Computed values

Cr3Si-type V3Pt
functional: DFT (PBEsol)
cell volume (8 atoms): 107.4 Å³
volume per atom: 13.43 Å³

HfGe2 (P6/mmm)
functional: DFT (PBEsol)
unit cell volume (3 atoms): 55.14 Å³

MgGa2HfO6 (R3)
functional: DFT (PBEsol)
cell volume V (hexagonal axes, 30 atoms): 314.8 Å³

ZrTi5W2Zn4 (I4/mmm)
functional: r²SCAN+D3(BJ)
unit cell volume: 379.9 Å³
number of formula units Z: 2

NbAl (P63/mmc)
functional: hybrid DFT (HSE06)
unit cell volume (Z = 2): 68.79 Å³

ordered InAlAs0.75P0.25Bi (Imm2)
functional: PET-OMat-S (machine-learned potential)
cell volume V: 986.3 Å³
number of atoms in the cell: 32

ZrHf2NbN4 (P4/mmm)
functional: DFT (r2SCAN)
unit cell volume (8 atoms): 92.12 Å³

Lu3Cu2AgO6 (C2/m)
functional: SevenNet-0 (machine-learned potential)
volume of the unit cell (24 atoms): 361.0 Å³
volume per atom: 15.04 Å³

PdAgZn4 (Cmmm)
functional: DFT (r2SCAN)
unit cell volume (12 atoms): 173.0 Å³

Sm3ThAs4 (Cmmm)
functional: r²SCAN+rVV10
volume of the unit cell (16 atoms): 418.9 Å³

MgBeZnTe3 (P3m1)
functional: HSE12s
unit-cell volume: 169.3 Å³
number of formula units Z: 1

ordered Sn0.5Ge0.5S (Pm)
functional: DFT (PBEsol)
unit cell volume (4 atoms): 84.93 Å³

Co3PdMn2 (P3m1)
functional: PET-OMat-S (machine-learned potential)
unit cell volume: 71.33 Å³
number of formula units Z: 1
volume per atom: 11.89 Å³

Sc3BSn (R-3m)
functional: SevenNet-0 (machine-learned potential)
volume of the unit cell (hexagonal axes): 303.5 Å³
number of formula units Z: 3
volume per atom: 20.23 Å³

InAlV2O8 (P-3m1)
functional: PBE+U
volume of the conventional unit cell: 156.0 Å³
number of atoms in the cell: 12

MnCo2Ga3 (P-3m1)
functional: DFT (r2SCAN)
volume of the conventional unit cell (Z = 1): 74.88 Å³

SrMg2Bi2 (P-3m1)
functional: MACE-MPA-0 (machine-learned potential)
volume of the unit cell: 162.9 Å³
number of atoms in the cell: 5
volume per atom: 32.59 Å³

Y2Tc3Ir (P63/mmc)
functional: DFT (PBEsol)
volume of the conventional unit cell: 212.4 Å³
number of atoms in the cell: 12

LaInN2 (Pnma)
functional: hybrid DFT (HSE06)
unit cell volume (16 atoms): 245.1 Å³
volume per atom: 15.32 Å³

Rb2MoH4Br2 (I4/mmm)
functional: BEEF-vdW
unit-cell volume (Z = 2): 442.8 Å³

ScCu4P2 (P42/mnm)
functional: DFT-LDA
volume of the conventional unit cell: 176.0 Å³
number of atoms in the cell: 14

BaNiAl4 (Cmcm)
functional: DFT (r2SCAN)
unit-cell volume: 484.1 Å³
number of formula units Z: 4

Hf2Nb2CN3 (P-3m1)
functional: OFR2
unit cell volume (8 atoms): 89.54 Å³

YPd2Be2 (P4/mmm)
functional: DFT (r2SCAN)
unit cell volume: 75.50 Å³
number of atoms in the cell: 5

rock-salt BaSe (Fm-3m)
functional: r²SCAN+D4
volume of the conventional unit cell (Z = 4): 291.0 Å³

ScLuAl2O6 (Pmma)
functional: PET-OMAD-S (machine-learned potential)
unit cell volume (Z = 2): 194.9 Å³

stannite-type Cu2HgSnTe4
functional: r²SCAN+rVV10
conventional cell volume: 475.7 Å³
number of atoms in the cell: 16

Ti4C2SnPb (P2/m)
functional: hybrid DFT (HSE06)
unit cell volume: 121.4 Å³
number of formula units Z: 1

TaNbRu3Co3 (P-4m2)
functional: DFT (r2SCAN)
unit cell volume: 105.6 Å³
number of formula units Z: 1
volume per atom: 13.20 Å³

rock-salt LiCl (Fm-3m)
functional: DFT (PBE)
conventional cell volume: 137.7 Å³
number of atoms in the cell: 8

ordered BaHf0.5Zr0.5S3 (P4mm)
functional: DFT (PBEsol)
unit cell volume: 244.9 Å³
number of atoms in the cell: 10

LaMnGa (P4/nmm)
functional: DFT (r2SCAN)
remark: not the ground state; doubtful
cell volume V (6 atoms): 141.9 Å³
volume per atom: 23.65 Å³